First-principles data

With PBEsol, we obtain for Mn substituting for Fe in L12 Fe3Ga (space group Pm-3m) (1 in 24) a N(E) within ~0.4 eV of EF of 0.738 states/eV per atom, a spin polarisation of the electronic states near the Fermi level of -5.84 %, a total spin magnetic moment of the cell of 53.95 μ_B and a highest spin magnetic moment among all atomic sites of 2.405 μ_B.

Calculations on MgCdPd3Si (space group No. 160) with HSE03 yield a N(E) within ~0.4 eV of EF of 0.230 states/eV per atom.

With HSE06, we obtain for a neutral Ti vacancy in LaTi2Rh2 (space group I4/mmm) (25-atom cell) a N(E) within ~0.4 eV of EF of 0.748 states/eV per atom.

With r2SCAN+SOC, we obtain for boron substituting for carbon (site 2 of 4) in Ta2Nb4MoC7 (space group No. 166) (B doping level: 14.3%) a N(E) within ~0.4 eV of EF of 0.377 states/eV per atom.

With SOGGA, we obtain for ZrWTi3C5 (space group No. 160) a N(E) within ~0.4 eV of EF of 0.276 states/eV per atom.

Calculations on Co2AlGaGe2 (space group No. 14) (2:2 superlattice) with PBEsol yield a N(E) within ~0.4 eV of EF of 0.561 states/eV per atom.

With r2SCAN, we obtain for PdPt3Al8 (space group No. 221) (remark: doubtful) a N(E) within ~0.4 eV of EF of 0.323 states/eV per atom.

With optB88-vdW, we obtain for YbPdIr (space group No. 74) a N(E) within ~0.4 eV of EF of 0.566 states/eV per atom.